{"formula": "KUF₆", "sg": "R3̄", "xc": "r²SCAN", "remark": "doubtful", "shear modulus (Hill average) [GPa]": 10.13, "Young's modulus (Hill average) [GPa]": 25.67, "elastic constant C11 [GPa]": 43.37, "elastic constant C12 [GPa]": 15.15, "elastic constant C13 [GPa]": 3.88, "elastic constant C33 [GPa]": 35.56}
{"formula": "SrMg₂S₃", "sg": "P3̄m1", "xc": "PET-MAD-S 1.6 (machine-learned potential)", "shear modulus (Hill average) [GPa]": 41.92, "Young's modulus (Hill average) [GPa]": 104.3, "elastic constant C11 [GPa]": 117.1, "elastic constant C12 [GPa]": 44.63, "elastic constant C13 [GPa]": 39.40, "elastic constant C33 [GPa]": 131.1}
{"formula": "Ca₄Mg₂BiAsSb₂", "sg": "Pm", "xc": "PET-MAD-S 1.6 (machine-learned potential)", "shear modulus (Hill average) [GPa]": 24.18, "Young's modulus (Hill average) [GPa]": 59.90, "Poisson's ratio (Hill average)": 0.239, "longitudinal speed of sound in a polycrystal [km/s]": 4.072, "transverse speed of sound in a polycrystal [km/s]": 2.385, "elastic Debye temperature [K]": 257.0}
{"formula": "La₂ZnSi", "sg": "Fm3̄m", "xc": "MACE-MPA-0 (machine-learned potential)", "shear modulus (Hill average) [GPa]": 14.73, "Young's modulus (Hill average) [GPa]": 40.45, "elastic constant C11 [GPa]": 61.47, "elastic constant C12 [GPa]": 48.71, "elastic constant C44 [GPa]": 25.52, "Poisson's ratio (Hill average)": 0.373}
{"formula": "Cd2HfAlPd4", "sg": "P4/nmm", "case": "2 + 2 superlattice", "xc": "PET-MAD-S 1.6 (machine-learned potential)", "shear modulus (Hill average) [GPa]": 30.23, "Young's modulus (Hill average) [GPa]": 84.32, "Poisson's ratio (Hill average)": 0.395, "longitudinal speed of sound in a polycrystal [km/s]": 4.016, "transverse speed of sound in a polycrystal [km/s]": 1.676, "elastic Debye temperature [K]": 221.7}
{"formula": "Ga2Al3N3P2", "sg": "R3m", "xc": "SevenNet-0 (machine-learned potential)", "shear modulus (Hill average) [GPa]": 33.06, "Young's modulus (Hill average) [GPa]": 87.75, "elastic constant C11 [GPa]": 112.7, "elastic constant C12 [GPa]": 42.44, "elastic constant C13 [GPa]": 73.07, "elastic constant C33 [GPa]": 222.3}
{"formula": "ordered GaI₀.₅Br₀.₅", "sg": "C2/m", "xc": "PET-MAD-S 1.6+D3(BJ) (machine-learned potential)", "shear modulus (Hill average) [GPa]": 8.27, "Young's modulus (Hill average) [GPa]": 21.11, "Poisson's ratio (Hill average)": 0.276}
{"formula": "ZrAgSi", "sg": "P6̄m2", "xc": "PET-OMAD-S (machine-learned potential)", "shear modulus (Hill average) [GPa]": 61.72, "Young's modulus (Hill average) [GPa]": 160.5, "elastic constant C11 [GPa]": 233.0, "elastic constant C12 [GPa]": 112.8, "elastic constant C13 [GPa]": 103.1, "elastic constant C33 [GPa]": 144.4}
{"formula": "TiRhPdCu", "sg": "Pmmm", "xc": "PET-OMat-S (machine-learned potential)", "shear modulus (Hill average) [GPa]": 85.59, "Young's modulus (Hill average) [GPa]": 222.2, "Poisson's ratio (Hill average)": 0.298, "longitudinal speed of sound in a polycrystal [km/s]": 5.597, "transverse speed of sound in a polycrystal [km/s]": 3.003, "elastic Debye temperature [K]": 414.0}
{"formula": "NaHf2N3", "sg": "P-3m1", "xc": "GGA-PBEsol", "shear modulus (Hill average) [GPa]": 91.62, "Young's modulus (Hill average) [GPa]": 226.6, "elastic constant C11 [GPa]": 388.6, "elastic constant C12 [GPa]": 108.2, "elastic constant C13 [GPa]": 40.66}
{"formula": "Tl₂SiCl₆", "sg": "Fm3̄m", "xc": "PET-OMat-S (machine-learned potential)", "shear modulus (Hill average) [GPa]": 5.83, "Young's modulus (Hill average) [GPa]": 15.31, "elastic constant C11 [GPa]": 19.61, "elastic constant C12 [GPa]": 10.74, "elastic constant C44 [GPa]": 6.99, "Poisson's ratio (Hill average)": 0.314}
{"formula": "InAl₃N₂As₂", "sg": "Cm", "xc": "MACE-MPA-0 (machine-learned potential)", "remark": "doubtful: it relaxed to a cell whose proportions differ from the given one's by over 8%", "shear modulus (Hill average) [GPa]": 30.56, "Young's modulus (Hill average) [GPa]": 83.12, "Poisson's ratio (Hill average)": 0.360, "Vickers hardness (empirical estimate) [GPa]": 4.615, "longitudinal speed of sound in a polycrystal [km/s]": 5.552, "transverse speed of sound in a polycrystal [km/s]": 2.597}
{"formula": "CuAgCdSnSSe₃", "sg": "P1", "xc": "GGA-PBEsol", "shear modulus (Hill average) [GPa]": 17.96, "Young's modulus (Hill average) [GPa]": 49.01, "highest zone-centre vibration of the computed cell [cm⁻¹]": 308.7, "energy of mixing from Ag2CdSnSSe3 and Cu2CdSnSSe3 in the Cm structure [meV/atom]": -2.395, "Poisson's ratio (Hill average)": 0.364, "longitudinal speed of sound in a polycrystal [km/s]": 3.855}
{"formula": "AgYIn₂I₆", "sg": "R3", "xc": "SevenNet-l3i5 (machine-learned potential)", "shear modulus (Hill average) [GPa]": 2.69, "Young's modulus (Hill average) [GPa]": 7.03, "elastic constant C11 [GPa]": 17.25, "elastic constant C12 [GPa]": 10.15, "elastic constant C13 [GPa]": 1.90, "elastic constant C33 [GPa]": 5.29}
{"formula": "La2CdZnSb2O2", "sg": "P-4m2", "xc": "BEEF-vdW", "shear modulus (Hill average) [GPa]": 22.82, "Young's modulus (Hill average) [GPa]": 59.98, "elastic constant C11 [GPa]": 122.0, "elastic constant C12 [GPa]": 33.99, "elastic constant C13 [GPa]": 31.49}
{"formula": "Ti₃InGa₂", "sg": "P4/mmm", "xc": "PET-OMAD-S (machine-learned potential)", "shear modulus (Hill average) [GPa]": 55.24, "Young's modulus (Hill average) [GPa]": 142.4, "elastic constant C11 [GPa]": 180.2, "elastic constant C12 [GPa]": 65.91, "elastic constant C13 [GPa]": 89.85, "elastic constant C33 [GPa]": 158.7}
{"formula": "cubic perovskite LiTaO₃", "xc": "GGA-PBEsol", "shear modulus (Hill average) [GPa]": 108.6, "Young's modulus (Hill average) [GPa]": 277.6, "elastic constant C11 [GPa]": 478.6, "elastic constant C12 [GPa]": 73.73, "elastic constant C44 [GPa]": 69.64, "lab value": "LiTaO3 (R3c): Young's modulus 200 GPa (approximate value); LiTaO3 (trigonal, R3c): shear modulus 92.02 GPa (298 K, Hill average of measured adiabatic single-crystal elastic constants)"}
{"formula": "In₂Al₂AsBi₃", "sg": "P4̄m2", "xc": "DFT-LDA", "shear modulus (Hill average) [GPa]": 19.76, "Young's modulus (Hill average) [GPa]": 52.11, "elastic constant C11 [GPa]": 75.64, "elastic constant C12 [GPa]": 31.93, "elastic constant C13 [GPa]": 38.00, "elastic constant C33 [GPa]": 63.88}
{"formula": "Ni₃Zn₃Al", "sg": "R3̄m", "xc": "PET-OMat-S (machine-learned potential)", "shear modulus (Hill average) [GPa]": 41.55, "Young's modulus (Hill average) [GPa]": 112.5, "elastic constant C11 [GPa]": 225.9, "elastic constant C12 [GPa]": 93.84, "elastic constant C13 [GPa]": 68.10, "elastic constant C33 [GPa]": 239.8}
{"formula": "AuIn₄Sb", "sg": "R3̄m", "xc": "PET-OMat-S (machine-learned potential)", "shear modulus (Hill average) [GPa]": 6.33, "Young's modulus (Hill average) [GPa]": 18.04, "elastic constant C11 [GPa]": 49.82, "elastic constant C12 [GPa]": 34.03, "elastic constant C13 [GPa]": 34.01, "elastic constant C33 [GPa]": 52.75}
{"formula": "W₇Ir", "sg": "Pm3̄", "xc": "GGA-PBEsol", "shear modulus (Hill average) [GPa]": 152.5, "Young's modulus (Hill average) [GPa]": 396.1, "elastic constant C11 [GPa]": 634.2, "elastic constant C12 [GPa]": 174.6, "elastic constant C44 [GPa]": 115.3, "Poisson's ratio (Hill average)": 0.299}
{"formula": "Ti₆PdSn", "sg": "Pm3̄", "xc": "GGA-PBEsol", "shear modulus (Hill average) [GPa]": 57.85, "Young's modulus (Hill average) [GPa]": 151.8, "elastic constant C11 [GPa]": 231.6, "elastic constant C12 [GPa]": 86.54, "elastic constant C44 [GPa]": 49.70, "Poisson's ratio (Hill average)": 0.312}
{"formula": "Mn5Ga", "sg": "Cmmm", "xc": "MACE-MPA-0 (machine-learned potential)", "remark": "doubtful: it relaxed to a cell whose proportions differ from the given one's by over 8%", "shear modulus (Hill average) [GPa]": 74.12, "Young's modulus (Hill average) [GPa]": 192.6, "Poisson's ratio (Hill average)": 0.299, "longitudinal speed of sound in a polycrystal [km/s]": 5.664, "transverse speed of sound in a polycrystal [km/s]": 3.033, "elastic Debye temperature [K]": 442.6}
{"formula": "CuTl5", "sg": "P4/mmm", "xc": "SevenNet-0 (machine-learned potential)", "shear modulus (Hill average) [GPa]": 2.26, "Young's modulus (Hill average) [GPa]": 6.63, "elastic constant C11 [GPa]": 40.17, "elastic constant C12 [GPa]": 31.57, "elastic constant C13 [GPa]": 26.20, "elastic constant C33 [GPa]": 30.21}
{"formula": "MgCu₂PbSe₄", "sg": "I4̄", "xc": "PET-OMAD-S (machine-learned potential)", "shear modulus (Hill average) [GPa]": 15.72, "Young's modulus (Hill average) [GPa]": 43.01, "elastic constant C11 [GPa]": 67.12, "elastic constant C12 [GPa]": 48.00, "elastic constant C13 [GPa]": 48.29, "elastic constant C33 [GPa]": 66.06}
{"formula": "ordered Cd₀.₇₅Hg₀.₂₅Se", "sg": "Pmm2", "xc": "SevenNet-l3i5 (machine-learned potential)", "shear modulus (Hill average) [GPa]": 13.35, "Young's modulus (Hill average) [GPa]": 36.39, "Poisson's ratio (Hill average)": 0.363, "longitudinal speed of sound in a polycrystal [km/s]": 3.255, "transverse speed of sound in a polycrystal [km/s]": 1.507, "elastic Debye temperature [K]": 162.4}
{"formula": "LuNbO₄", "sg": "Cmcm", "xc": "GGA-PBEsol", "shear modulus (Hill average) [GPa]": 33.05, "Young's modulus (Hill average) [GPa]": 85.29, "Poisson's ratio (Hill average)": 0.290, "longitudinal speed of sound in a polycrystal [km/s]": 4.336, "transverse speed of sound in a polycrystal [km/s]": 2.357}
{"formula": "LiHf2N3", "sg": "P-3m1", "xc": "PET-OMAD-S (machine-learned potential)", "shear modulus (Hill average) [GPa]": 90.44, "Young's modulus (Hill average) [GPa]": 224.7, "elastic constant C11 [GPa]": 419.5, "elastic constant C12 [GPa]": 108.9, "elastic constant C13 [GPa]": 36.44, "elastic constant C33 [GPa]": 206.6}
{"formula": "In2Ga2PSb3", "sg": "P-4m2", "xc": "N12", "shear modulus (Hill average) [GPa]": 29.18, "Young's modulus (Hill average) [GPa]": 73.50, "elastic constant C11 [GPa]": 94.74, "elastic constant C12 [GPa]": 20.62, "elastic constant C13 [GPa]": 37.24, "elastic constant C33 [GPa]": 79.08}
{"formula": "LuScS₂F₂", "sg": "Imma", "xc": "SevenNet-0+D3(BJ) (machine-learned potential)", "shear modulus (Hill average) [GPa]": 44.21, "Young's modulus (Hill average) [GPa]": 118.1, "highest zone-centre vibration of the computed cell [cm⁻¹]": 403.8, "energy of mixing from ScSF and LuSF in the P4/nmm structure [meV/atom]": -3.130, "Poisson's ratio (Hill average)": 0.336, "longitudinal speed of sound in a polycrystal [km/s]": 5.363}
{"formula": "BaCaAsBr", "sg": "R-3m", "xc": "PET-OMat-S (machine-learned potential)", "shear modulus (Hill average) [GPa]": 8.58, "Young's modulus (Hill average) [GPa]": 21.60, "elastic constant C11 [GPa]": 44.73, "elastic constant C12 [GPa]": 23.21, "elastic constant C13 [GPa]": 12.89, "elastic constant C33 [GPa]": 8.91}
{"formula": "Al₂TeSe₄", "sg": "I4/m", "xc": "PET-OMat-S (machine-learned potential)", "shear modulus (Hill average) [GPa]": 20.16, "Young's modulus (Hill average) [GPa]": 43.54, "elastic constant C11 [GPa]": 40.53, "elastic constant C12 [GPa]": -10.58, "elastic constant C13 [GPa]": 11.78, "elastic constant C33 [GPa]": 70.53}